r²SCAN predicts that LiSiB [Pnma] has an energy cost of the most favourable interchange of two atoms of different species of 1.84 eV.